Task: estimate the r²SCAN result for Tl2MnF6 [F-43m].
Answer: net magnetic moment 0.00 μB/formula unit

Q: What does r²SCAN give for orthorhombic BaYbCdSb2 [No. 36]?
A: The total magnetic moment is 0.00 μB per formula unit.

Task: estimate the r2SCAN+U result for trirutile LiFe2F6 [No. 102].
Answer: total spin moment 0.00 μB per formula unit

Q: What does r2SCAN+rVV10 give for trigonal Ca3In2S4 [No. 164]?
A: The total moment μ_tot is 0.00 μB per formula unit.

Task: estimate the r2SCAN+rVV10 result for tetragonal rubidium tetrafluoroborate [No. 141].
Answer: magnetic moment per formula unit 0.00 μB

Task: estimate the r²SCAN result for Lu3O4 [P-1].
Answer: total spin moment 0.00 μB/formula unit

Q: What does LDA give for tetragonal neptunium hexaboride [No. 123]?
A: The total spin moment is 0.00 μB per formula unit.

Q: What does r²SCAN give for rhombohedral Ti2FeZn3 [No. 166] (remark: another spin order may be lower)?
A: The net magnetic moment is 2.15 μB per formula unit.

Q: What does r2SCAN+rVV10 give for monoclinic TaW17MoS35 [No. 8]?
A: The total spin moment per formula unit is 0.00 μB.

Task: estimate the optB86b-vdW result for triclinic NaNbBr3Cl5 [No. 1].
Answer: total spin moment 0.00 μB per formula unit

Q: What does rev-vdW-DF2 give for hexagonal DyHCl2 [No. 194] (remark: 4f moments left out)?
A: The total magnetic moment per formula unit is 0.00 μB.

Task: estimate the r2SCAN+U result for α-manganese orthogermanate.
Answer: total magnetization per formula unit 0.00 μ_B

Q: What does r²SCAN give for Fe2ZnAl [P4/mmm] (remark: other calculations of this phase find no net moment)?
A: The total spin moment is 4.91 μB per formula unit.

Q: What does r²SCAN give for monoclinic In4Si [No. 10]?
A: The total magnetic moment is 0.00 μB per formula unit.

Q: What does r²SCAN give for rocksalt scandium monosulfide [No. 225]?
A: The net moment is 0.00 μB/formula unit.

Task: estimate the r²SCAN result for antiperovskite Mn3AgN (remark: not the ground state).
Answer: total spin moment 10.93 μB/formula unit